Mg3Be2Se5 [R3m, rhombohedral] | MACE-MPA-0 (machine-learned potential) | lowest optical phonon at the zone centre (negative if imaginary): 32.86 cm⁻¹
Ag2NaPS4 [I-42m, tetragonal] | PET-OMat-S (machine-learned potential) | lowest optical phonon at the zone centre (negative if imaginary): 26.92 cm⁻¹
BiLaBa2O6 [C2/m, monoclinic], uniaxial [010] strain of -1.5% | r2SCAN meta-GGA | lowest optical phonon at the zone centre (negative if imaginary): 49.08 cm⁻¹
potassium peroxydicarbonate [R-3c, rhombohedral] | r2SCAN meta-GGA | lowest optical phonon at the zone centre (negative if imaginary): 42.68 cm⁻¹
MgCaRb2F6 [Fm-3m, cubic], external pressure of 3 GPa | SevenNet-0+D3(BJ) (machine-learned potential) | lowest optical phonon at the zone centre (negative if imaginary): 70.09 cm⁻¹
ZrBa6Se5S3 [Fmm2, orthorhombic] | DFT (PBEsol) | lowest optical phonon at the zone centre (negative if imaginary): 37.87 cm⁻¹ | mean electronic relative permittivity: 5.351 | long-wavelength refractive index (mean over directions): 2.313
CaCu2SiS4 [I-42m, tetragonal] | DFT (PBEsol) | lowest optical phonon at the zone centre (negative if imaginary): 55.74 cm⁻¹ | mean electronic relative permittivity: 7.007 | long-wavelength refractive index (mean over directions): 2.647
InAl3P3Bi [P3m1], at 4.5 GPa | PET-MAD-S 1.6 (machine-learned potential) | lowest optical phonon at the zone centre (negative if imaginary): 37.85 cm⁻¹
In2Rh2LaB [P4/mmm, tetragonal] | r2SCAN meta-GGA | lowest optical phonon at the zone centre (negative if imaginary): 81.66 cm⁻¹
Bi2AlO4F [C2/m] | DFT (PBEsol) | lowest optical phonon at the zone centre (negative if imaginary): 44.25 cm⁻¹ | mean electronic relative permittivity: 4.742 | long-wavelength refractive index (mean over directions): 2.178
Ga4InAs4Sb [Imm2, orthorhombic] | PET-MAD-S 1.6 (machine-learned potential) | lowest optical phonon at the zone centre (negative if imaginary): 50.20 cm⁻¹ | mean lattice thermal conductivity at 300 K: 17.68 W/(m K) | mean lattice thermal conductivity at 300 K with a single isotope of each element: 17.90 W/(m K)
K3F2Br [Immm] | SG4 | lowest optical phonon at the zone centre (negative if imaginary): 46.63 cm⁻¹ | mean electronic relative permittivity: 2.211 | long-wavelength refractive index (mean over directions): 1.487
MgLaZn2Ge2 [P-3m1] | SevenNet-l3i5 (machine-learned potential) | lowest optical phonon at the zone centre (negative if imaginary): -75.41 cm⁻¹
zhangpeishanite (BaFCl), shear strain of +1.2% between the [001] and [110] directions | HSE12s | lowest optical phonon at the zone centre (negative if imaginary): 81.64 cm⁻¹
BiAsTe [C2/m], at 1 GPa | HSE06+D3(BJ) | lowest optical phonon at the zone centre (negative if imaginary): -81.44 cm⁻¹
Fe3Co4Ge2 [P-3m1] | r2SCAN meta-GGA | lowest optical phonon at the zone centre (negative if imaginary): 122.6 cm⁻¹